Calculated properties

At the r2SCAN level, GaAu11Sr(11-1) (C2/m) (slab: large) shows a DFT-r2SCAN COOH adsorption energy of -1.23 eV, a DFT-r2SCAN HCOO adsorption energy of -2.15 eV and a r2SCAN adsorption energy difference (COOH minus HCOO) of 0.915 eV.
According to r2SCAN, AlCo4Fe3(112) (P4/mmm) (slab: large) has a DFT-r2SCAN COOH adsorption energy of -1.71 eV, a DFT-r2SCAN HCOO adsorption energy of -2.06 eV and a r2SCAN adsorption energy difference (COOH minus HCOO) of 0.345 eV.